r²SCAN+rVV10 gives Fr2PdBr2Cl2 (space group I4/mmm) a net magnetic moment of 0.00 μB per formula unit.
HISS gives GdNbO4 (space group I41/a) (remark: other calculations of this phase find no net moment) a magnetic moment of 7.00 μB/formula unit.
r²SCAN gives alpha-Al2O3 a magnetic moment of 0.00 μB/formula unit.
GGA-PBEsol gives HfCoNiSi2 (hafnium cobalt nickel silicide) (space group C2) a magnetic moment per formula unit of 0.16 μB.